First-principles data

Ti5PdPt4 (P4/mmm) | DFT-r2SCAN | minimum titanium–platinum bond distance d$_{min}$ 2.77 Å | minimum titanium–palladium bond distance d$_{min}$ 2.79 Å
BaCu(SO$_4$)$_2$ (No. 2) | DFT-r2SCAN | minimum sulfur–oxygen bond distance d$_{min}$ 1.46 Å | minimum copper–oxygen bond distance d$_{min}$ 1.98 Å | minimum barium–oxygen bond distance d$_{min}$ 2.85 Å
C$_{17}$H$_{13}$NO$_3$ (No. 2) | r2SCAN+rVV10 | minimum carbon–hydrogen bond distance d$_{min}$ 1.08 Å | minimum carbon–oxygen bond distance d$_{min}$ 1.22 Å | minimum carbon–nitrogen bond distance d$_{min}$ 1.36 Å | NN C–C separation 1.38 Å
V$_6$FeGa (No. 200) | DFT-r2SCAN | NN V–V separation 2.27 Å | minimum vanadium–iron bond distance d$_{min}$ 2.61 Å | minimum vanadium–gallium bond distance d$_{min}$ 2.64 Å
Tl$_2$CeO$_2$F$_2$ (No. 139) | DFT-r2SCAN | minimum cerium–oxygen bond distance d$_{min}$ 2.20 Å | minimum cerium–fluorine bond distance d$_{min}$ 2.29 Å | minimum thallium–fluorine bond distance d$_{min}$ 2.79 Å
Pt$_{14}$AuIn (No. 38) | DFT-r2SCAN | minimum platinum–indium bond distance d$_{min}$ 2.77 Å | NN Pt–Pt separation 2.77 Å | minimum gold–indium bond distance d$_{min}$ 2.78 Å
Co$_2$Ta$_9$Se$_6$ (No. 189) | DFT-r2SCAN | minimum cobalt–tantalum bond distance d$_{min}$ 2.47 Å | minimum tantalum–selenium bond distance d$_{min}$ 2.54 Å
MoO$_3$ (No. 129) | DFT-r2SCAN | minimum molybdenum–oxygen bond distance d$_{min}$ 1.70 Å
Ac$_2$CuIrO$_8$ (No. 2) | DFT-r2SCAN | minimum copper–oxygen bond distance d$_{min}$ 1.80 Å | minimum iridium–oxygen bond distance d$_{min}$ 1.89 Å | minimum actinium–oxygen bond distance d$_{min}$ 2.45 Å
YAsSe (No. 129) | DFT-r2SCAN | NN As–As separation 2.76 Å | minimum yttrium–selenium bond distance d$_{min}$ 2.89 Å
Y$_2$GeSe (No. 141) | r2SCAN+rVV10 | minimum yttrium–germanium bond distance d$_{min}$ 2.87 Å | minimum yttrium–selenium bond distance d$_{min}$ 2.90 Å
Ba$_2$MgRuO$_6$ (No. 225) | DFT-r2SCAN | minimum ruthenium–oxygen bond distance d$_{min}$ 1.93 Å | minimum magnesium–oxygen bond distance d$_{min}$ 2.10 Å | minimum barium–oxygen bond distance d$_{min}$ 2.85 Å
Cs$_2$TaTe$_3$O$_{12}$ (No. 166) | DFT-r2SCAN | minimum tellurium–oxygen bond distance d$_{min}$ 1.93 Å | minimum tantalum–oxygen bond distance d$_{min}$ 1.98 Å | minimum cesium–oxygen bond distance d$_{min}$ 3.19 Å
Er$_3$Ir$_4$Ge$_{13}$ (No. 223) | DFT-r2SCAN | minimum iridium–germanium bond distance d$_{min}$ 2.48 Å | NN Ge–Ge separation 2.58 Å | minimum erbium–germanium bond distance d$_{min}$ 3.11 Å
C$_{15}$H$_{14}$N$_3$O$_2$Pd (No. 2) | r2SCAN+rVV10 | minimum hydrogen–carbon bond distance d$_{min}$ 1.08 Å | minimum carbon–oxygen bond distance d$_{min}$ 1.23 Å | NN N–N separation 1.28 Å | NN C–C separation 1.38 Å | minimum nitrogen–palladium bond distance d$_{min}$ 2.03 Å
Y$_5$CTe$_4$ (No. 79) | r2SCAN+rVV10 | minimum yttrium–carbon bond distance d$_{min}$ 2.47 Å | minimum yttrium–tellurium bond distance d$_{min}$ 3.04 Å
Ba$_8$H$_2$As$_4$O (No. 139) | r2SCAN+rVV10 | minimum barium–oxygen bond distance d$_{min}$ 2.53 Å | minimum barium–hydrogen bond distance d$_{min}$ 2.56 Å | minimum barium–arsenic bond distance d$_{min}$ 3.26 Å | minimum hydrogen–arsenic bond distance d$_{min}$ 3.29 Å
BaPt$_2$In$_9$ (No. 191) | DFT-r2SCAN | minimum platinum–indium bond distance d$_{min}$ 2.61 Å | minimum barium–indium bond distance d$_{min}$ 3.89 Å
SrNiGeSi$_2$ (No. 107) | DFT-r2SCAN | minimum nickel–silicon bond distance d$_{min}$ 2.31 Å | minimum nickel–germanium bond distance d$_{min}$ 2.45 Å | minimum strontium–germanium bond distance d$_{min}$ 3.12 Å
MgCo4(P2O7)4 (P1) | r2SCAN+U | minimum phosphorus–oxygen bond distance d$_{min}$ 1.49 Å | minimum cobalt–oxygen bond distance d$_{min}$ 1.82 Å | minimum magnesium–oxygen bond distance d$_{min}$ 2.07 Å
SrAgSeF (No. 129) | DFT-r2SCAN | minimum strontium–fluorine bond distance d$_{min}$ 2.49 Å | minimum silver–selenium bond distance d$_{min}$ 2.78 Å
Sm$_4$Co$_3$Ga$_{16}$ (No. 123) | DFT-r2SCAN | minimum cobalt–gallium bond distance d$_{min}$ 2.39 Å | NN Ga–Ga separation 2.52 Å | minimum samarium–gallium bond distance d$_{min}$ 3.01 Å
NiSn$_2$ (No. 64) | DFT-r2SCAN | NN Ni–Ni separation 2.68 Å | minimum nickel–tin bond distance d$_{min}$ 2.70 Å
Cs$_2$Pb$_2$Te$_3$ (No. 15) | r2SCAN+rVV10 | minimum lead–tellurium bond distance d$_{min}$ 3.03 Å | minimum cesium–tellurium bond distance d$_{min}$ 3.78 Å